CsSn2MoF8 (cesium tin molybdenum fluoride) (P-1, triclinic) was studied in r2SCAN+U shifted to the HSE06 gap, where its absorption threshold for vertical transitions at α = 1 μm⁻¹ equals 3.52 eV, its computed onset energy in excess of the band gap Eg equals 0.16 eV, its absorption threshold for vertical transitions at α = 10 μm⁻¹ equals 3.59 eV, its direct optical absorption coefficient α at λ = 589 nm equals 0.00 per μm and its maximum theoretical PV efficiency for a 0.5-micrometer-thick absorber (direct absorption only) equals 1.1 %. Tl2BaUCl8 (thallium barium uranium chloride) (Pmmm, orthorhombic) was studied in DFT-HSE06, where its computed smallest direct band-gap energy Eg,dir equals 2.57 eV. Within r2SCAN with HSE06 band edges, the Sr_In defect in Sr2InNbO6 (strontium indium niobium oxide) (P2_1/c, monoclinic) (remark: further charges may be stable) is found to have an emission bandwidth at 300 K for electron capture by a center of charge 0 of 0.76 eV. ferroelectric LiTaO3 (R3c, rhombohedral) was studied in DFT-PBEsol, where its lowest zone-centre optic mode frequency (negative when imaginary) equals 138.5 cm-1, its direction-averaged optical dielectric constant equals 5.101, its long-wavelength index of refraction (isotropic average) equals 2.258 and its optical birefringence (extraordinary minus ordinary) equals 0.024. As measured, LiTaO3 (R3c) has an electronic permittivity of 4.5 (single crystal, in the basal plane, 300 K, infrared reflectivity fit), a refractive index of 2.176 (trigonal, at 633 nm) and a size of the birefringence of 0.002 (stoichiometric composition). NaSrSc2Zn6 intermetallic (R3m, rhombohedral) was studied in r2SCAN+rVV10, where its modulus of rigidity equals 21 GPa and its Young's modulus (Y) equals 52 GPa. TmMn2 intermetallic (P6_3/mmc, hexagonal) was studied in DFT-r2SCAN, where its first-neighbor distance r(Mn–Mn) equals 2.71 Å and its Tm–Mn nearest-neighbor distance equals 3.20 Å. Within DFT-HSE06, the Sn_Al defect in Ti3AlC (titanium aluminum carbide) (R-3m, rhombohedral) (sublattice concentration 1/7) is found to have a near-Fermi-level density of states (DOS, window half-width ≈ 0.4 eV) of 0.472 states/eV per atom. Within DFT-r2SCAN, Ca2Co4Ge3P (P4mm, tetragonal) is found to have an intraband plasma frequency of 3.77 eV, an rms Fermi velocity ⟨v_F²⟩^(1/2) of 4.59 ×10⁵ m/s, a ρ0 × λ of 16.4 ×10⁻¹⁶ Ω m², a ħω_p,min of 3.66 eV, a maximum plasma frequency of 3.97 eV and a ρλ along the most favorable axis of 16.1 ×10⁻¹⁶ Ω m². MgHgO2 (magnesium mercury oxide) (R-3m, rhombohedral) was studied in DFT-r2SCAN, where its ΔEf equals -1.69 eV/atom. Within r2SCAN+rVV10, Ta2CSe2 (R-3m, rhombohedral) is found to have an E_exfol of 23.2 meV/Å², a layer exfoliation energy (ΔE_exf) of 44 meV/atom, an E_exf (lower-energy stacking) of 25.3 meV/Å², a monolayer density of states at the Fermi level of 0.16 per eV per atom and a monolayer WF of 5.05 eV. Within DFT-r2SCAN, C7Si5 (Pm) is found to have a ρ of 3.313 g/cm³, a mean nearest-neighbour (NN) spacing of 1.729 Å, a lattice parameter a of 4.157 Å, a b of 2.684 Å, a c of 10.08 Å and a lattice angle β of the conventional cell of 90.67 degrees. Cu9In2Ge (copper indium germanide) (P4/mmm, tetragonal) (-1% (110) biaxial strain) was studied in DFT-r2SCAN, where its lattice strain perpendicular to the (110) planes equals 0.928 %.